DFT results

Compound; Space group; Case; Theory; Result
Sr₂Zn₂Si; C2/m, monoclinic; -; r²SCAN; "E_hull 38 meV atom⁻¹; cohesive energy of the solid 2.60 eV per atom; density of states at the Fermi level 0.41 per eV per atom; bare Sommerfeld coefficient 4.85 mJ/(mol K²); volumetric mass density 4.17 g/cm^3"
ordered Hf₀.₇₅Ti₀.₂₅P; P3m1, trigonal; -; PBEsol+DMFT; Sommerfeld parameter γ 1.390 mJ/(mol K²)
BaPt₃Ge₃; Pm-3n, cubic; -; r²SCAN; "E_hull 101 meV atom⁻¹; cohesive energy of the solid 5.03 eV per atom; density of states at the Fermi level 0.48 per eV per atom; bare Sommerfeld coefficient 7.91 mJ/(mol K²); volumetric mass density 9.60 g/cm^3; formation energy per atom including spin-orbit coupling -0.615 eV per atom"
marcasite-type OsSb₂; -; element: Sb; PBEsol, harmonic; "edge ratio ν_high/ν_low of the lowest-frequency vibrational band gap calculated with PBEsol (1 if no gap opens) 1; phonon zero-point energy (ZPE) with the PBEsol functional 28.7 meV atom⁻¹; S_vib (298 K, PBEsol) 103.5 J/(mol K); normalized first moment of the Sb partial phonon DOS (PBEsol) 159 cm^-1; PBEsol ⟨F⟩ of Sb 200 N/m; PBEsol rms displacement of Sb along one axis at 0 K 0.0318 Å"